{"formula": "GaF2", "sg": "C2/c", "xc": "r²SCAN", "electrons per atom (filled shells, Ga 4s)": 1.1, "band centre from the valence band top (filled shells, Ga 4s) [eV]": -3.01, "electrons per atom (filled shells, Ga 4p)": 0.6, "band centre from the valence band top (filled shells, Ga 4p) [eV]": -5.25, "electrons per atom (filled shells, F 2p)": 5.5, "band centre from the valence band top (filled shells, F 2p) [eV]": -4.84}
{"formula": "Cr5La12C15", "sg": "P-62m", "xc": "r²SCAN", "electrons per atom (filled shells, C 2p)": 3.1, "band centre from the Fermi level (filled shells, C 2p) [eV]": -3.04}
{"formula": "ZnSc8C4", "sg": "C2/m", "xc": "r²SCAN", "electrons per atom (filled shells, Sc 3d)": 1.8, "band centre from the Fermi level (filled shells, Sc 3d) [eV]": -1.95, "electrons per atom (filled shells, Zn 3d)": 10, "band centre from the Fermi level (filled shells, Zn 3d) [eV]": -6.73, "electrons per atom (filled shells, C 2p)": 3.5, "band centre from the Fermi level (filled shells, C 2p) [eV]": -2.47}
{"formula": "URb2O4", "sg": "I4/mmm", "xc": "r²SCAN", "electrons per atom (filled shells, O 2p)": 4.7, "band centre from the valence band top (filled shells, O 2p) [eV]": -2.10}
{"formula": "GeP", "sg": "Cmc21", "xc": "r2SCAN+rVV10", "electrons per atom (filled shells, Ge 4s)": 1.3, "band centre from the valence band top (filled shells, Ge 4s) [eV]": -9.49, "electrons per atom (filled shells, Ge 4p)": 2.5, "electrons per atom (filled shells, P 3p)": 3.5, "band centre from the valence band top (filled shells, P 3p) [eV]": -3.29}
{"formula": "Al11CoY", "sg": "C2/m", "xc": "r²SCAN", "electrons per atom (filled shells, Y 4d)": 2.3, "band centre from the Fermi level (filled shells, Y 4d) [eV]": -2.65, "electrons per atom (filled shells, Co 3d)": 8.1, "band centre from the Fermi level (filled shells, Co 3d) [eV]": -2.04, "electrons per atom (filled shells, Al 3p)": 2.1, "band centre from the Fermi level (filled shells, Al 3p) [eV]": -4.42}
{"formula": "FeSi2", "sg": "C2/m", "xc": "r²SCAN", "electrons per atom (filled shells, Fe 3d)": 7.2, "band centre from the Fermi level (filled shells, Fe 3d) [eV]": -2.48, "electrons per atom (filled shells, Si 3p)": 2.7, "band centre from the Fermi level (filled shells, Si 3p) [eV]": -5.07}
{"formula": "Sn3CuHf5", "sg": "P6_3/mcm", "xc": "r²SCAN", "electrons per atom (filled shells, Sn 5p)": 3.0, "band centre from the Fermi level (filled shells, Sn 5p) [eV]": -2.97}
{"formula": "Eu3SbO6", "sg": "R-3", "xc": "r²SCAN", "electrons per atom (filled shells, Eu 5d)": 0.9, "band centre from the Fermi level (filled shells, Eu 5d) [eV]": -4.99, "electrons per atom (filled shells, Eu 4f)": 6.7, "band centre from the Fermi level (filled shells, Eu 4f) [eV]": -0.49, "electrons per atom (filled shells, Sb 5s)": 0.7, "band centre from the Fermi level (filled shells, Sb 5s) [eV]": -10.16}
{"formula": "SnBiTlCl6", "sg": "P4_2nm", "xc": "r2SCAN+rVV10", "electrons per atom (filled shells, Sn 5s)": 1.9, "band centre from the valence band top (filled shells, Sn 5s) [eV]": -4.82, "electrons per atom (filled shells, Sn 5p)": 1.3, "electrons per atom (filled shells, Cl 3p)": 5.4, "band centre from the valence band top (filled shells, Cl 3p) [eV]": -2.72}
{"formula": "Au5Zn5Al", "sg": "P-1", "xc": "r²SCAN", "electrons per atom (filled shells, Au 5d)": 9.7, "band centre from the Fermi level (filled shells, Au 5d) [eV]": -5.18, "electrons per atom (filled shells, Zn 3d)": 10, "band centre from the Fermi level (filled shells, Zn 3d) [eV]": -7.83, "electrons per atom (filled shells, Al 3p)": 3.0, "band centre from the Fermi level (filled shells, Al 3p) [eV]": -4.21}
{"formula": "FeCaOSe", "sg": "Cmc2_1", "xc": "r²SCAN", "electrons per atom (filled shells, Fe 3d)": 6.3, "band centre from the valence band top (filled shells, Fe 3d) [eV]": -2.94, "electrons per atom (filled shells, O 2p)": 5.3, "band centre from the valence band top (filled shells, O 2p) [eV]": -4.93, "electrons per atom (filled shells, Se 4p)": 5.2, "band centre from the valence band top (filled shells, Se 4p) [eV]": -3.15}
{"formula": "Pd3RhTe8", "sg": "C2/m", "xc": "r2SCAN+rVV10", "electrons per atom (filled shells, Pd 4d)": 9.1, "band centre from the Fermi level (filled shells, Pd 4d) [eV]": -3.83, "electrons per atom (filled shells, Rh 4d)": 8.3, "band centre from the Fermi level (filled shells, Rh 4d) [eV]": -2.83, "electrons per atom (filled shells, Te 5s)": 1.9, "band centre from the Fermi level (filled shells, Te 5s) [eV]": -11.67}
{"formula": "Sn2Cu5Mn", "sg": "P4/mmm", "xc": "r²SCAN", "electrons per atom (filled shells, Sn 5p)": 3.5, "band centre from the Fermi level (filled shells, Sn 5p) [eV]": -4.12}
{"formula": "Pu2CsCl7", "sg": "Cmmm", "xc": "r2SCAN+U", "electrons per atom (filled shells, Cs 5p)": 6.0, "band centre from the valence band top (filled shells, Cs 5p) [eV]": -7.38, "electrons per atom (filled shells, Pu 6d)": 1.8, "electrons per atom (filled shells, Pu 5f)": 5.2, "band centre from the valence band top (filled shells, Pu 5f) [eV]": -0.57, "electrons per atom (filled shells, Cl 3p)": 5.4}
{"formula": "IrHf6Te2", "sg": "P-62m", "xc": "r²SCAN", "electrons per atom (filled shells, Hf 5d)": 3.2, "band centre from the Fermi level (filled shells, Hf 5d) [eV]": -2.41, "electrons per atom (filled shells, Ir 5d)": 7.8, "band centre from the Fermi level (filled shells, Ir 5d) [eV]": -3.74, "electrons per atom (filled shells, Te 5s)": 1.5, "band centre from the Fermi level (filled shells, Te 5s) [eV]": -13.62}